DFT results

1. Ga4Au3RhLa2 (P-4m2, #115): DFT-r2SCAN La 5d contribution to N(EF) in states per eV per La atom 0.79, La 4f contribution to N(EF) in states per eV per La atom 0.079, Rh 4d contribution to N(EF) in states per eV per Rh atom 0.97, Au 5d contribution to N(EF) in states per eV per Au atom 0.11, Ga 4s contribution to N(EF) in states per eV per Ga atom 0.037, Ga 4p contribution to N(EF) in states per eV per Ga atom 0.45
2. SnRh3Ba3 (Cmcm, #63): DFT-r2SCAN Ba 5d contribution to N(EF) in states per eV per Ba atom 0.36, Rh 4d contribution to N(EF) in states per eV per Rh atom 0.64, Sn 5s contribution to N(EF) in states per eV per Sn atom 0.062, Sn 5p contribution to N(EF) in states per eV per Sn atom 0.67
3. Ir4Zn2InSn (P4/mmm): DFT-r2SCAN Ir 5d contribution to N(EF) in states per eV per Ir atom 0.23, Zn 3d contribution to N(EF) in states per eV per Zn atom 0.007, In 5s contribution to N(EF) in states per eV per In atom 0.013, In 5p contribution to N(EF) in states per eV per In atom 0.073, Sn 5s contribution to N(EF) in states per eV per Sn atom 0.011, Sn 5p contribution to N(EF) in states per eV per Sn atom 0.084
4. Ga3RhTi12 (P4/mmm, #123): DFT-r2SCAN Ti 3d contribution to N(EF) in states per eV per Ti atom 1.05, Rh 4d contribution to N(EF) in states per eV per Rh atom 0.48, Ga 4s contribution to N(EF) in states per eV per Ga atom 0.008, Ga 4p contribution to N(EF) in states per eV per Ga atom 0.11